{"compound": "cubic tin monotelluride(100) surface", "method": "r2SCAN+rVV10", "surface energy γ [J m-2]": 0.35}
{"compound": "Rh2SbTe6", "space_group": "P-31m", "method": "r2SCAN+rVV10", "computed electronic band gap [eV]": 0.00}
{"compound": "Ag8InAl6MoF32", "space_group": "P-1", "method": "a learned potential, harmonic, on a structure that the potential relaxed and DFT didn't", "minimum optical mode frequency at Γ from a machine-learning force field (MLFF, imaginary modes negative) [cm-1]": 28, "highest Γ-point phonon frequency without LO-TO splitting (machine-learning potential) [cm-1]": 725, "lowest vibrational wavenumber among modes that double the unit cell (machine-learned force field, negative when imaginary) [cm-1]": 31, "largest imaginary phonon frequency from a machine-learning potential (given as negative, 0 if none) [cm-1]": 0, "phonon ω_max (MLIP) [cm-1]": 767, "average phonon frequency from a machine-learning interatomic potential [cm-1]": 294}
{"compound": "Co7Pt6", "space_group": "R-3m", "method": "r²SCAN", "heat of formation [eV/atom]": -0.10}
{"compound": "Hf8RuTe6", "space_group": "Pmmn", "method": "r²SCAN", "average net Bader charge per Hf atom [e]": 1.18, "average net Bader charge per Ru atom [e]": -2.57, "average net Bader charge per Te atom [e]": -1.14}
{"compound": "Ba2TiNbO6", "space_group": "Fm-3m", "method": "r2SCAN+D3(BJ)-ATM", "DOS within ~0.2 eV of E_F [states/eV per atom]": 0.220}
{"compound": "CaGe2O5", "space_group": "P-1", "method": "r2SCAN+rVV10", "computed lowest direct bandgap [eV]": 3.55}
{"compound": "Sr2MgPt7P3", "space_group": "I-4m2", "method": "r²SCAN", "CIELAB lightness L*": 78, "CIELAB a*": 1, "color parameter b*": 7, "chroma (C*_ab)": 7}
{"compound": "K2TlAgCl6", "space_group": "P21/c", "method": "r2SCAN+rVV10", "average net Bader charge per K atom [e]": 0.87, "average net Bader charge per Tl atom [e]": 1.34, "average net Bader charge per Ag atom [e]": 0.68, "average net Bader charge per Cl atom [e]": -0.63}
{"compound": "Ta2W2MoN5", "space_group": "P-6m2", "system": "Hf_Ta, 1 in 8", "method": "MS-PBEl", "remark": "doubtful: it includes the strain energy of another functional's geometry", "substitution energy E_sub [eV]": -1.42}
{"compound": "FeIr7(110) surface", "space_group": "Fm-3m", "system": "terminated by FeIr3 over 4 Ir", "method": "r²SCAN", "work function Φ [eV]": 4.76}
{"compound": "Ru3PtAl4", "space_group": "Pmmm", "system": "Ru-99 Mossbauer data", "method": "r²SCAN", "average isomer shift relative to Ru metal [mm/s]": -0.44}